DFT results

## BaCuSi2O6 (Han purple) [I4/mmm]
r2SCAN meta-GGA results
highest mode slope: 4.9 cm-1/GPa
highest mode Gruneisen parameter: 0.33
least Gruneisen parameter of modes from 50 cm-1: -0.9
bulk modulus: 74 GPa

## Ca2Ta2O7 [Fd-3m]
r2SCAN meta-GGA results
highest mode slope: 5.7 cm-1/GPa
highest mode Gruneisen parameter: 1.03
least Gruneisen parameter of modes from 50 cm-1: -0.83
bulk modulus: 164 GPa

## VTaAg6S8 [P-4m2]
r2SCAN+rVV10 results
highest mode slope: -2.3 cm-1/GPa
highest mode Gruneisen parameter: -0.15
least Gruneisen parameter of modes from 50 cm-1: -0.22
bulk modulus: 27 GPa

## CaB4O7 (calcium tetraborate) [Pmn21]
r2SCAN meta-GGA results
highest mode slope: 4.0 cm-1/GPa
highest mode Gruneisen parameter: 0.42
least Gruneisen parameter of modes from 50 cm-1: 0.35
bulk modulus: 144 GPa

## wurtzite cadmium selenide
r2SCAN+rVV10 results
highest mode slope: 5.7 cm-1/GPa
highest mode Gruneisen parameter: 1.64
least Gruneisen parameter of modes from 50 cm-1: 0.7
bulk modulus: 54 GPa
observed: bulk modulus = 53.2 GPa (ultrasonics)

## RuSmAsO [P4/nmm]
r2SCAN meta-GGA results
highest mode slope: 3.9 cm-1/GPa
highest mode Gruneisen parameter: 0.87
least Gruneisen parameter of modes from 50 cm-1: 0.6
bulk modulus: 107 GPa

## V3Te2 [I4/mmm]
r2SCAN+rVV10 results
highest mode slope: 7.1 cm-1/GPa
highest mode Gruneisen parameter: 0.98
least Gruneisen parameter of modes from 50 cm-1: 0.27
bulk modulus: 41 GPa

## Ga8As7N [F-43m]
r2SCAN meta-GGA results
highest mode slope: 8.5 cm-1/GPa
highest mode Gruneisen parameter: 1.65
least Gruneisen parameter of modes from 50 cm-1: -1.4
bulk modulus: 77 GPa

## orthorhombic RuMoP
r2SCAN meta-GGA results
highest mode slope: 2.4 cm-1/GPa
highest mode Gruneisen parameter: 1.52
least Gruneisen parameter of modes from 50 cm-1: 1.35
bulk modulus: 276 GPa

## MgZnO2 [Pmc21]
r2SCAN meta-GGA results
highest mode slope: 5.0 cm-1/GPa
highest mode Gruneisen parameter: 1.21
least Gruneisen parameter of modes from 50 cm-1: -1.1
bulk modulus: 136 GPa

## MgPbF6 [R-3]
r2SCAN meta-GGA results
highest mode slope: -1.7 cm-1/GPa
highest mode Gruneisen parameter: -0.06
least Gruneisen parameter of modes from 50 cm-1: -0.5
bulk modulus: 20 GPa

## Ti3Te4 [C2/m]
r2SCAN meta-GGA results
highest mode slope: 5.0 cm-1/GPa
highest mode Gruneisen parameter: 0.96
bulk modulus: 51 GPa